Calculated properties

At the HSE level, InLaBaO₄ (No. 14) shows a calculated band gap of 4.22 eV.